monoclinic Mg₃ZnO₄ (C2/m, no. 12) (+1.6% biaxial strain in the (010) plane, other dimensions held) was studied in mTASK, where its theoretical bandgap energy equals 5.2 eV.

A chemically disordered alloy of CdₓZn₁₋ₓSe (x = 0.114) (F-43m, no. 216) was studied in HSE06, where its theoretical band-gap energy (incl. SOC) equals 2.21 eV and its theoretical bowing parameter b of the energy gap equals 0.45 eV.

Within r2SCAN, orthorhombic Na₃VOS₃ (Cmc2₁, no. 36) (remark: signs depend on the cell's orientation) is found to have a piezoelectric coefficient d15 of 4.4 pC/N, a piezoelectric coefficient d24 of 10.4 pC/N, a piezoelectric coefficient d31 of 2.9 pC/N, a piezoelectric coefficient d32 of 2.7 pC/N and a piezoelectric coefficient d33 of -6.3 pC/N.

Within r2SCAN shifted to the HSE06 gap, monoclinic RbB₃N₂H₁₂ (P2₁/c, no. 14) is found to have a refractive index at 589 nm in a direction 36° from the a axis of 1.55, a principal index of refraction at λ = 589 nm with vibration direction 29° from c of 1.57 and a n (E ∥ b, λ = 589 nm) of 1.57.

Within r2SCAN+SOC, electrons in the conduction band of monoclinic Ba₂Cu₂HfS₅ (C2/m, no. 12) (remark: The undoped crystal's own electrons and holes change the coefficient by 10 μV/K or more up to 10¹⁹ per cm³ at 600 K and up to 10¹⁹ at 900 K, and the second set's often at heavier doping and lower temperature too. Those values hang on the gap, and on giving electrons and holes the same relaxation time. r2SCAN usually makes a gap too narrow. HSE06 gives these bands a gap of 1.07 eV) is found to have a S at carrier concentration 1e+18 cm⁻³ and T = 600 K of -274 μV/K, a S at carrier concentration 1e+19 cm⁻³ and T = 600 K of -356 μV/K, a S at carrier concentration 1e+20 cm⁻³ and T = 600 K of -187 μV/K and a S at carrier concentration 1e+21 cm⁻³ and T = 600 K of -53 μV/K.

Within r2SCAN, triclinic LiAg₂ZnCl₆ (P1, no. 1) is found to have a λ_dip (reflectance) of 440 nm and a dip reflectance of 6 %.

Within r2SCAN, Si2ON2 (Cmc21) is found to have a vibrational frequency with the highest IR intensity of 926 1/cm, a maximum IR mode intensity of 1594 km/mol, a total intensity of the IR-active modes of 5744 km/mol and a wavenumber of the highest-lying longitudinal polar phonon of 1228 1/cm.

monoclinic K₂TaCl₄F₂ (C2/m, no. 12) was studied in r2SCAN+rVV10, where its me*[010] equals 6.8 m_0 and its effective electron mass in the a direction equals 10 m_0.

Within r2SCAN+U, monoclinic CaLaCrTiO₆ (Pc, no. 7) is found to have an RMS atomic displacement (Ca, a axis, 298 K) of 0.081 Å, an rms displacement u_rms of Ca along [010] at T = 298 K of 0.085 Å, a u_rms of Ca along c at 298 K of 0.084 Å, an RMS atomic displacement (La, a axis, 298 K) of 0.070 Å, an rms displacement u_rms of La along [010] at T = 298 K of 0.073 Å and a u_rms of La along c at 298 K of 0.069 Å.

Within r2SCAN, rhombohedral Y₂AuZn₁₆ (R3m, no. 160) is found to have an Y 4d partial density of states at the Fermi level per eV per Y atom of 0.82, an Au 5d partial density of states at the Fermi level per eV per Au atom of 0.054 and a Zn 3d partial density of states at the Fermi level per eV per Zn atom of 0.006.

Within r2SCAN+SOC, FrK4H5 (C2/m) is found to have a valence-band spin splitting of 0.00 meV, a linear-in-k valence-band spin-splitting parameter of 0.00 eV Å, a conduction-band spin splitting Δc of 0.00 meV and a k-linear conduction-band spin-splitting coefficient of 0.00 eV Å.

Within DSH, Ga2TeS (P63mc) is found to have a theoretical bandgap energy of 1.8 eV.

Within r2SCAN+U, cubic AlCrF₆ (Fm-3m, no. 225) is found to have a hull distance of 28 meV atom⁻¹ and a D_calc of 3.16 g cm⁻³.

Within r2SCAN, Tl2Mg(SeO3)2 (R-3m) is found to have a mean Tl Bader volume of 26.2 Å3, a mean Mg Bader volume of 4.8 Å3, a mean Se Bader volume of 13.4 Å3 and a mean O Bader volume of 15.0 Å3.

Within r2SCAN+U, monoclinic LuMoO₄ (C2/c, no. 15) (at 600 K) is found to have a median MFP of heat-carrying phonons of 14 nm, a median phonon group velocity (heat-carrying modes) of 2.9 km s⁻¹ and a median phonon scattering time for heat-carrying modes of 4.3 ps.

Within r2SCAN+U, monoclinic AgCuF₄ (C2/c, no. 15) is found to have a silver site moment of 0.56 μB and a copper site moment of -0.76 μB.